DFT results

## D023 zirconium trialuminide (space group No. 139), Al 2p core level, reference: aluminium, in space group 225
r2SCAN results
binding energy from the Fermi level: 72.38 eV
binding energy shift: -0.32 eV
initial state part of the shift: -0.50 eV
screening part of the shift: 0.18 eV

## B6 Y1 Zr2(0001) (space group No. 191)
r2SCAN results
work function: 3.18 eV

## Ca2 Ni1 O6 W1 (space group No. 12)
r2SCAN+U results
electron effective mass: 5.90 m_e

## R-3c In$_{5}$Cl$_{9}$ (11-20)/Cm B$_{4}$C (010) heterointerface
r2SCAN+rVV10 with HSE06 band edges results
valence offset (film less substrate): -0.93 eV
conduction offset (film less substrate): -1.03 eV

## Cu1 O6 W1 Zn2 (space group No. 1), neutral missing O atom (site 1 of 6), 30-atom simulation cell, with respect to the elemental phases
HSE06 results
remark: doubtful: it includes the strain energy of another functional's geometry
formation energy: 4.15 eV

## Br2 I1 Pa1 (space group No. 44)
r2SCAN+rVV10 results
sizes of spin moments (with spin-orbit coupling, Pa): 1.45 μB

## Ca2 Ga1 P2 Rh5 (space group No. 127)
r2SCAN results
formation energy: -0.86 eV/atom

## CrVO4-type indium vanadate, In 3d core level, reference: indium, in space group 139
r2SCAN results
binding energy from the valence band top: 442.47 eV
binding energy shift: -1.43 eV
initial state part of the shift: -3.16 eV
screening part of the shift: 1.73 eV

## In2 O4 Sn1 (space group No. 7)
r2SCAN+rVV10 results
formation energy: -1.74 eV/atom

## I5 In4 K1 (space group No. 87)
r2SCAN+rVV10 shifted to the HSE06 gap results
refractive index at 589 nm (across c): 2.85
refractive index at 589 nm (along c): 3.08

## RbAg2BiCl6 (space group R3)
r2SCAN+rVV10 results
hole mass (in the ab plane): 1.8 m_e
hole mass (along c): 1.2 m_e

## I6 Na2 Np1 (space group No. 148)
r2SCAN+rVV10 results
quadrupole coupling size (I): 223 MHz
highest NQR line (I): 66.9 MHz

## Ag5 Ga5 Sr2 (space group No. 47)
r2SCAN results
unscreened plasma energy of free electrons: 5.60 eV
least unscreened plasma energy over polarisations: 4.87 eV
lowest plasmon: 11.27 eV
plasmonic quality −ε1/ε2 at 633 nm: 0.52
sunlight absorbed by an opaque piece: 30 %
daylight through a 10 nm film: 27 %

## Ca1 Cl6 Zr1 (space group No. 225)
HSE06 results
calculated smallest direct gap: 4.560 eV

## amorphous Si63Y25Al12 oxynitride with 23% N
r2SCAN+rVV10 results
remark: a learned potential made the glass
harmonic heat capacity (500 K): 0.777 J/(g K)
harmonic heat capacity (600 K): 0.822 J/(g K)

## C$_{11}$H$_{16}$N$_{4}$O$_{2}$S (space group No. 2)
HSE06 results
calculated least direct gap: 4.12 eV
calculated band gap with spin-orbit coupling: 4.12 eV

## Al3 Cu1 La3 Pd2 (space group No. 189)
r2SCAN results
permittivity at 633 nm (ε1): -3.8
permittivity at 633 nm (ε2): 22

## F1 K1 S1 Zn1 (space group No. 186)
r2SCAN shifted to the HSE06 gap results
onset of direct absorption at 1 per μm: 3.89 eV
calculated onset above band gap: 0.01 eV
onset of direct absorption at 10 per μm: 4.34 eV
direct absorption at 589 nm: 0.00 per μm
efficiency of an ideal solar cell 0.5 μm thick by direct absorption: 0.1 %

## Ba3 Cu6 Mg1 Zn2 (space group No. 12)
PET-OMAD-S (machine-learned potential) results
formation energy: -0.05 eV/atom

## O8 P2 Sr1 Ti1 (space group No. 15), mobile electrons
HSE06+SOC results
highest power factor over relaxation time (300 K): 16 ×10¹⁰ W/(m K² s)
highest power factor over relaxation time (600 K): 18 ×10¹⁰ W/(m K² s)
highest power factor over relaxation time (900 K): 17 ×10¹⁰ W/(m K² s)

## Ca1 Cr2 O14 P4 (space group No. 1)
r2SCAN+U results
electron mass (along a): 1.0 m_e

## Co1 Mn1 P2 Zr1 (space group No. 119)
r2SCAN results
resistivity times mean free path along worst axis: 15.9 ×10⁻¹⁶ Ω m²

## Sc2Ni2In (space group Cmmm)
r2SCAN results
resistivity times mean free path along worst axis: 25.7 ×10⁻¹⁶ Ω m²

## SrIr2In9 (space group P6/mmm)
r2SCAN results
nearest neighbours (Ir–In): 2.58 Å
nearest neighbours (Sr–In): 3.82 Å

## Ac2 Li1 O6 Ru1 (space group No. 14)
r2SCAN results
mean Bader basin volume (Li): 2.8 Å³
mean Bader basin volume (Ac): 20.1 Å³
mean Bader basin volume (Ru): 9.3 Å³
mean Bader basin volume (O): 12.3 Å³

## Ag1 Au1 Sn1 (space group No. 166)
r2SCAN results
density of states within about 0.2 eV of the Fermi level: 0.295 states/eV per atom
Drude plasma energy (mean over directions): 5.632 eV
Drude plasma energy (in the basal plane): 6.114 eV
Drude plasma energy (along c): 4.516 eV
resistivity times mean free path, ρλ (mean over directions): 15.30 10⁻¹⁶ Ω m²
resistivity times mean free path, ρλ (in the basal plane): 13.09 10⁻¹⁶ Ω m²

## Pm-3m VRh$_{3}$ (110) on an Ia-3 Y$_{2}$O$_{3}$ (110) substrate
r2SCAN+rVV10 results
remark: this method failed a lab check: work of separation
work of separation: 2.52 J/m²

## Mg2NiO4 (space group Cmmm), on the lattice of Mg2PdO4
LDA results
calculated smallest direct gap: 0.996 eV

## P1 Pd1 Pr1 (space group No. 194)
r2SCAN+SOC results
remark: The undoped crystal's own electrons and holes change the coefficient by 10 μV/K or more up to 10²¹ per cm³ at 300 K, up to 10²¹ at 600 K and up to 10²¹ at 900 K, and the second set's often at heavier doping and lower temperature too. Those values, of which some even have their sign reversed, hang on the overlap, and on giving electrons and holes the same relaxation time. r2SCAN can close a real gap. In the DFT code and without spin-orbit coupling, HSE06 gives these bands no gap
undoped conductivity over relaxation time (a, 300 K): 200 ×10¹⁸ per Ω m s
undoped conductivity over relaxation time (a, 600 K): 200 ×10¹⁸ per Ω m s
undoped conductivity over relaxation time (a, 900 K): 200 ×10¹⁸ per Ω m s
undoped conductivity over relaxation time (c, 300 K): 44 ×10¹⁸ per Ω m s
undoped conductivity over relaxation time (c, 600 K): 47 ×10¹⁸ per Ω m s
undoped conductivity over relaxation time (c, 900 K): 52 ×10¹⁸ per Ω m s

## Ba1 Ca2 La1 Rh1 (space group No. 123)
r2SCAN results
mean Bader basin volume (Ba): 44.0 Å³
mean Bader basin volume (Ca): 21.2 Å³
mean Bader basin volume (La): 40.9 Å³
mean Bader basin volume (Rh): 57.0 Å³

## Bi1 O4 Zr1 (space group No. 2)
r2SCAN results
volume: 13.3 Å³/atom

## Cu2 Ga8 Na1(105) (space group No. 139)
r2SCAN results
surface energy: 0.85 J/m2